1. Co3CuAl3 (space group R3m), +3% uniaxial strain along [0001]: DFT (LDA) total magnetic moment per atom 0.35 μ_B/atom
2. Y2Fe3Si5 (space group P4/mnc, tetragonal): DFT (r2SCAN) total magnetic moment per atom 0.00 μ_B/atom
3. Sc6IrAu5 (space group Cmmm): DFT (r2SCAN) D(E_F) 0.58 per eV per atom
4. Ca2Mg3Ir2Ga (space group Cm, monoclinic): DFT (r2SCAN) elastic tensor component C46 4.3 GPa
5. interface of SrZrO3 with SrSnO3, coherently strained to (001)-oriented SrSnO3: a dielectric-dependent hybrid with spin–orbit coupling valence band lineup (SrZrO3 measured from SrSnO3) 0.113 eV, calculated bandgap of SrZrO3 5.894 eV, calculated bandgap of SrSnO3 4.281 eV
6. WTi2SiC4 (space group P3m1): DFT (r2SCAN) volume per atom 12.3 Å³ per atom
7. Al4Se3S2 (space group C2/m, monoclinic): AM05 density of states within about 0.4 eV of the Fermi energy 0.223 states/eV per atom
8. NiPd14Sb (space group Amm2, orthorhombic): DFT (r2SCAN) mean Bader basin volume V_Bader of Ni 11.3 Å3, mean Bader basin volume V_Bader of Pd 15.2 Å3, mean Bader basin volume V_Bader of Sb 15.9 Å3